Simulation summary

La6Ge2SiTe3 in C2/m by r2SCAN+rVV10 -> orbital-resolved DOS at E_F for La 5d (eV⁻¹ per La atom) 0.076, orbital-resolved DOS at E_F for La 4f (eV⁻¹ per La atom) 0.018, orbital-resolved DOS at E_F for Ge 4s (eV⁻¹ per Ge atom) 0.00, orbital-resolved DOS at E_F for Ge 4p (eV⁻¹ per Ge atom) 0.14, orbital-resolved DOS at E_F for Si 3p (eV⁻¹ per Si atom) 0.12, orbital-resolved DOS at E_F for Te 5s (eV⁻¹ per Te atom) 0.00
CuIr2O6 (copper iridium oxide) in #150 by r2SCAN+U -> orbital-resolved DOS at E_F for Cu 3d (eV⁻¹ per Cu atom) 0.22, orbital-resolved DOS at E_F for Ir 5d (eV⁻¹ per Ir atom) 1.20, orbital-resolved DOS at E_F for O 2p (eV⁻¹ per O atom) 0.41
Sc2Pd2Al in C2/c by DFT (r2SCAN) -> orbital-resolved DOS at E_F for Sc 3d (eV⁻¹ per Sc atom) 0.82, orbital-resolved DOS at E_F for Pd 4d (eV⁻¹ per Pd atom) 0.15, orbital-resolved DOS at E_F for Al 3p (eV⁻¹ per Al atom) 0.63
Rh3Cu5 in Cmmm by DFT (r2SCAN) -> orbital-resolved DOS at E_F for Rh 4d (eV⁻¹ per Rh atom) 1.41, orbital-resolved DOS at E_F for Cu 3d (eV⁻¹ per Cu atom) 0.30
Zr3SnCN in #164 by DFT (r2SCAN) -> orbital-resolved DOS at E_F for Zr 4d (eV⁻¹ per Zr atom) 0.33, orbital-resolved DOS at E_F for Sn 5s (eV⁻¹ per Sn atom) 0.015, orbital-resolved DOS at E_F for Sn 5p (eV⁻¹ per Sn atom) 0.13, orbital-resolved DOS at E_F for C 2p (eV⁻¹ per C atom) 0.044, orbital-resolved DOS at E_F for N 2p (eV⁻¹ per N atom) 0.066
LaNi3Al9 intermetallic in #155 by DFT (r2SCAN) -> orbital-resolved DOS at E_F for La 5d (eV⁻¹ per La atom) 0.52, orbital-resolved DOS at E_F for La 4f (eV⁻¹ per La atom) 0.042, orbital-resolved DOS at E_F for Ni 3d (eV⁻¹ per Ni atom) 0.18, orbital-resolved DOS at E_F for Al 3p (eV⁻¹ per Al atom) 0.14
Ca2Au5Zn4 intermetallic in #71 by DFT (r2SCAN) -> orbital-resolved DOS at E_F for Ca 3d (eV⁻¹ per Ca atom) 0.34, orbital-resolved DOS at E_F for Au 5d (eV⁻¹ per Au atom) 0.074, orbital-resolved DOS at E_F for Zn 3d (eV⁻¹ per Zn atom) 0.006
BaYSe2 in R-3m by r2SCAN+rVV10 -> orbital-resolved DOS at E_F for Ba 5d (eV⁻¹ per Ba atom) 0.55, orbital-resolved DOS at E_F for Y 4d (eV⁻¹ per Y atom) 0.80, orbital-resolved DOS at E_F for Se 4p (eV⁻¹ per Se atom) 0.057
Ta2PtSe6 (tantalum platinum selenide) in #12 by r2SCAN+rVV10 -> orbital-resolved DOS at E_F for Pt 5d (eV⁻¹ per Pt atom) 0.096, orbital-resolved DOS at E_F for Ta 5d (eV⁻¹ per Ta atom) 0.37, orbital-resolved DOS at E_F for Se 4p (eV⁻¹ per Se atom) 0.055
Sr2Ag6Zn3 intermetallic in #167 by DFT (r2SCAN) -> orbital-resolved DOS at E_F for Sr 4d (eV⁻¹ per Sr atom) 0.62, orbital-resolved DOS at E_F for Ag 4d (eV⁻¹ per Ag atom) 0.037, orbital-resolved DOS at E_F for Zn 3d (eV⁻¹ per Zn atom) 0.007
Ba6MgGa2 in Immm by DFT (r2SCAN) -> orbital-resolved DOS at E_F for Ba 5d (eV⁻¹ per Ba atom) 0.59, orbital-resolved DOS at E_F for Ga 4s (eV⁻¹ per Ga atom) 0.015, orbital-resolved DOS at E_F for Ga 4p (eV⁻¹ per Ga atom) 0.94
Y2Ag2Sn in P4/mbm by DFT (r2SCAN) -> orbital-resolved DOS at E_F for Y 4d (eV⁻¹ per Y atom) 0.72, orbital-resolved DOS at E_F for Ag 4d (eV⁻¹ per Ag atom) 0.036, orbital-resolved DOS at E_F for Sn 5s (eV⁻¹ per Sn atom) 0.019, orbital-resolved DOS at E_F for Sn 5p (eV⁻¹ per Sn atom) 0.32
Ca5Ag4Sn intermetallic in #123 by DFT (r2SCAN) -> orbital-resolved DOS at E_F for Ca 3d (eV⁻¹ per Ca atom) 0.64, orbital-resolved DOS at E_F for Ag 4d (eV⁻¹ per Ag atom) 0.027, orbital-resolved DOS at E_F for Sn 5s (eV⁻¹ per Sn atom) 0.035, orbital-resolved DOS at E_F for Sn 5p (eV⁻¹ per Sn atom) 0.40
Sc4NiGe8 in Pmm2 by DFT (r2SCAN) -> orbital-resolved DOS at E_F for Sc 3d (eV⁻¹ per Sc atom) 0.39, orbital-resolved DOS at E_F for Ni 3d (eV⁻¹ per Ni atom) 0.29, orbital-resolved DOS at E_F for Ge 4s (eV⁻¹ per Ge atom) 0.024, orbital-resolved DOS at E_F for Ge 4p (eV⁻¹ per Ge atom) 0.18
VWRh6 intermetallic in #187 by DFT (r2SCAN) -> orbital-resolved DOS at E_F for V 3d (eV⁻¹ per V atom) 0.46, orbital-resolved DOS at E_F for W 5d (eV⁻¹ per W atom) 0.27, orbital-resolved DOS at E_F for Rh 4d (eV⁻¹ per Rh atom) 0.61
Sr3PdAg3 in C2/m by DFT (r2SCAN) -> orbital-resolved DOS at E_F for Sr 4d (eV⁻¹ per Sr atom) 0.50, orbital-resolved DOS at E_F for Pd 4d (eV⁻¹ per Pd atom) 0.13, orbital-resolved DOS at E_F for Ag 4d (eV⁻¹ per Ag atom) 0.027
CuGa5O8 (copper gallium oxide) in #216 by DFT (r2SCAN) -> orbital-resolved DOS at E_F for Cu 3d (eV⁻¹ per Cu atom) 2.41, orbital-resolved DOS at E_F for Ga 4s (eV⁻¹ per Ga atom) 0.006, orbital-resolved DOS at E_F for Ga 4p (eV⁻¹ per Ga atom) 0.008, orbital-resolved DOS at E_F for O 2p (eV⁻¹ per O atom) 0.052
ScHfSnC (scandium hafnium tin carbide) in #164 by DFT (r2SCAN) -> orbital-resolved DOS at E_F for Sc 3d (eV⁻¹ per Sc atom) 0.86, orbital-resolved DOS at E_F for Hf 5d (eV⁻¹ per Hf atom) 0.44, orbital-resolved DOS at E_F for Sn 5s (eV⁻¹ per Sn atom) 0.023, orbital-resolved DOS at E_F for Sn 5p (eV⁻¹ per Sn atom) 0.23, orbital-resolved DOS at E_F for C 2p (eV⁻¹ per C atom) 0.036
ZrNiRhPd intermetallic in #47 by DFT (r2SCAN) -> orbital-resolved DOS at E_F for Zr 4d (eV⁻¹ per Zr atom) 0.20, orbital-resolved DOS at E_F for Ni 3d (eV⁻¹ per Ni atom) 1.11, orbital-resolved DOS at E_F for Rh 4d (eV⁻¹ per Rh atom) 0.66, orbital-resolved DOS at E_F for Pd 4d (eV⁻¹ per Pd atom) 0.38
Y2Ni3AgGe4 in P-4m2 by DFT (r2SCAN) -> orbital-resolved DOS at E_F for Y 4d (eV⁻¹ per Y atom) 0.49, orbital-resolved DOS at E_F for Ni 3d (eV⁻¹ per Ni atom) 0.51, orbital-resolved DOS at E_F for Ag 4d (eV⁻¹ per Ag atom) 0.088, orbital-resolved DOS at E_F for Ge 4s (eV⁻¹ per Ge atom) 0.046, orbital-resolved DOS at E_F for Ge 4p (eV⁻¹ per Ge atom) 0.28
Sr2CaAu intermetallic in #63 by DFT (r2SCAN) -> orbital-resolved DOS at E_F for Sr 4d (eV⁻¹ per Sr atom) 1.07, orbital-resolved DOS at E_F for Ca 3d (eV⁻¹ per Ca atom) 0.58, orbital-resolved DOS at E_F for Au 5d (eV⁻¹ per Au atom) 0.041
V6MnGa intermetallic in #38 by DFT (r2SCAN) -> orbital-resolved DOS at E_F for V 3d (eV⁻¹ per V atom) 0.90, orbital-resolved DOS at E_F for Mn 3d (eV⁻¹ per Mn atom) 0.68, orbital-resolved DOS at E_F for Ga 4s (eV⁻¹ per Ga atom) 0.027, orbital-resolved DOS at E_F for Ga 4p (eV⁻¹ per Ga atom) 0.29
Hf2Ni3CuIn2 intermetallic in #156 by DFT (r2SCAN) -> orbital-resolved DOS at E_F for Hf 5d (eV⁻¹ per Hf atom) 0.57, orbital-resolved DOS at E_F for Ni 3d (eV⁻¹ per Ni atom) 0.38, orbital-resolved DOS at E_F for Cu 3d (eV⁻¹ per Cu atom) 0.092, orbital-resolved DOS at E_F for In 5s (eV⁻¹ per In atom) 0.015, orbital-resolved DOS at E_F for In 5p (eV⁻¹ per In atom) 0.34
La2AgSn8 intermetallic in #123 by DFT (r2SCAN) -> orbital-resolved DOS at E_F for La 5d (eV⁻¹ per La atom) 0.46, orbital-resolved DOS at E_F for La 4f (eV⁻¹ per La atom) 0.16, orbital-resolved DOS at E_F for Ag 4d (eV⁻¹ per Ag atom) 0.086, orbital-resolved DOS at E_F for Sn 5s (eV⁻¹ per Sn atom) 0.076, orbital-resolved DOS at E_F for Sn 5p (eV⁻¹ per Sn atom) 0.39